First-principles data

compound  symmetry  method  result
Sr3Ca2Fe3O12  P1  r2SCAN+U  unit cell volume (20 atoms) 243.2 Å³; volume per atom 12.16 Å³
ordered Cs0.25K0.75  Fm-3m  SevenNet-l3i5 (machine-learned potential)  unit cell volume (16 atoms) 1508 Å³
NiSc7Cr8Te8O48  P-1  r2SCAN+U  unit cell volume (72 atoms) 801.4 Å³
Ag5In  R32  HSE03  unit cell volume (hexagonal axes, 18 atoms) 330.3 Å³